When NiCu [C2/m] is calculated with DFT-PBEsol, the magnetic moment per formula unit is 0.19 μB.

We ran DFT-PBE on FeGe₂ [Fmmm] and found that its magnetic moment per formula unit is 0.00 μB.

When BaLa2MgO5 [I4/mcm] is calculated with DFT-r2SCAN, the magnetic moment per formula unit is 0.00 μB.

We ran HSE06+D3 on hexagonal Sc₃In [P6₃/mmc] and found that its magnetic moment per formula unit is 1.83 μB.